Calculations on Cs2BaNb2O7 in C2/m with r2SCAN yield a unit cell volume (Z = 2) of 400.8 Å³ and a volume per atom of 16.70 Å³.
With r2SCAN, we obtain for Y3Co6Sn5 in Immm a cell volume V (Z = 2) of 521.1 Å³.
With HSEsol, we obtain for Tb3Fe5O12 in Ia-3d a conventional cell volume of 1854 Å³ and a number of atoms in the cell of 160.
Calculations on VReS2Se2 in P3m1 with PBE+D3(BJ) yield a cell volume of 105.2 Å³, a number of atoms in the cell of 6 and a volume per atom of 17.53 Å³.
Calculations on Ag5S3 in P-1 with r2SCAN+rVV10 yield a cell volume V of 313.4 Å³, a number of atoms in the cell of 16 and a volume per atom of 19.59 Å³.
Calculations on Bi2NbBr2 in I4/mmm with PBE yield a unit cell volume of 792.2 Å³ and a number of atoms in the cell of 20.
Calculations on ZrNbP in Pnma with r2SCAN yield a volume of the conventional unit cell of 205.1 Å³ and a number of atoms in the cell of 12.
With PBEsol, we obtain for Ga3Al2AsSb4 in Imm2 a cell volume of 550.3 Å³ and a number of atoms in the cell of 20.